1. O4 Ta1 Y1 in P2_1: MACE-MPA-0+D3(BJ) (machine-learned potential) volume of the conventional unit cell 144.6 Å³, number of atoms in the cell 12, volume per atom 12.05 Å³
2. Ca1 Cl3 Cs1 in P4/mbm: r2SCAN+D4+SOC volume of the unit cell 313.1 Å³, number of atoms in the cell 10
3. MgPdS in F-43m: r²SCAN cell volume (Z = 4) 214.7 Å³
4. Zn(OH)2·H2O in P31c: r²SCAN volume of the unit cell (48 atoms) 529.4 Å³
5. scheelite-type BaMoO4 in I41/a: optB86b-vdW unit cell volume (24 atoms) 397.5 Å³
6. Au2 Tl1 Y1 in Fm-3m: PBEsol unit cell volume 336.7 Å³, number of atoms in the cell 16
7. beta-NiC2O4: PET-OMat-S (machine-learned potential) unit cell volume 144.7 Å³, number of atoms in the cell 14
8. Bi1 Cs2 I6 Na1 in I4/mmm: PBE unit cell volume (Z = 2) 983.4 Å³
9. delafossite CuGaO2: r2SCAN+D4 cell volume (hexagonal axes, 12 atoms) 129.4 Å³
10. Ca3 N1 Ni1 in Cmcm: r²SCAN unit cell volume (20 atoms) 420.6 Å³
11. Mo1 S6 Sn1 Ta1 in P3m1: LDA volume of the conventional unit cell (Z = 1) 167.2 Å³
12. Ba1 Pt2 Sc1 Zn1 in I-4m2: HISS volume of the conventional unit cell (Z = 2) 224.9 Å³